Computed values

compound & space group & system & theory & remark & result \\
\hline
K2ZrGe2O7 & C2/c & Zr on Ge's site & r2SCAN with HSE06 band edges & - & number of unpaired electrons (q = +1) 1; number of unpaired electrons (q = 0) 0.00; number of unpaired electrons (q = -2) 0.00 \\
Mg2SnSiP4 & I-4 & Al on Si's site & r2SCAN with HSE06 band edges & further charges may be stable & number of unpaired electrons (q = 0) 1; number of unpaired electrons (q = -1) 0.00 \\
MgCdSi2P4 & I-4 & P vacancy & r2SCAN with HSE06 band edges & - & number of unpaired electrons (q = +3) 0.00; number of unpaired electrons (q = +2) 1; number of unpaired electrons (q = +1) 0.00; number of unpaired electrons (q = 0) 1; number of unpaired electrons (q = -1) 0.00 \\
AgNiSbS3 & P212121 & Ni on Ag's site & r2SCAN with HSE06 band edges & further charges may be stable & number of unpaired electrons (q = +1) 2; number of unpaired electrons (q = 0) 1 \\